DFT results

When GaMo3N5 (space group P21/m) is calculated with r2SCAN+rVV10, the cell volume V is 776.2 Å³ and the number of atoms in the cell is 72.

We ran r2SCAN on SrCu2Sn2Bi4 (space group P21/m) and found that its volume of the unit cell is 1018 Å³, its number of atoms in the cell is 36 and its volume per atom is 28.28 Å³.

When TiFe2Si (space group Fm-3m) is calculated with HSE06, the cell volume (Z = 4) is 177.5 Å³ and the volume per atom is 11.10 Å³.

When ferruccite (NaBF4) (space group Cmcm) is calculated with PET-OMat-S (machine-learned potential), the cell volume (24 atoms) is 302.9 Å³.